1. Na2AgTlBr6 (R3): GAM unit-cell volume (hexagonal axes) 974.3 Å³, number of formula units Z 3
2. Ba2ZnCd3O6 (C2): r²SCAN unit-cell volume 369.4 Å³, number of formula units Z 2
3. Cr2B2C (Cmcm, #63): GGA-PBE unit-cell volume 155.4 Å³, number of atoms in the cell 20
4. InRbAsH (P63mc, #186): r²SCAN unit-cell volume (Z = 2) 211.7 Å³